Task: estimate the DFT (PBEsol) result for ordered SnPbS0.5Se1.5 [P3m1].
Answer: enthalpy of formation -0.35 eV atom⁻¹

Task: estimate the r2SCAN meta-GGA result for dipotassium diselenide (K2Se2) [P-62m].
Answer: enthalpy of formation -1.12 eV atom⁻¹

Task: estimate the r2SCAN meta-GGA result for Gd3Au4Al2 [C2/m].
Answer: enthalpy of formation -0.83 eV atom⁻¹

Task: estimate the r2SCAN meta-GGA result for Ba9La2Ti12O36 [Cm].
Answer: enthalpy of formation -3.43 eV atom⁻¹

Q: What does r2SCAN meta-GGA give for Y2Rh2Sn [C2/c]?
A: The enthalpy of formation is -0.91 eV atom⁻¹.

Q: What does r2SCAN meta-GGA give for a random alloy of Ti0.25Hf0.75P2 [Pnma]?
A: The enthalpy of formation is -0.96 eV atom⁻¹.

Q: What does r2SCAN meta-GGA give for LiIn2AsS2 [I-4m2]?
A: The enthalpy of formation is -0.87 eV atom⁻¹.

Task: estimate the r2SCAN meta-GGA result for NiRh3As2 [Ibam].
Answer: enthalpy of formation -0.39 eV atom⁻¹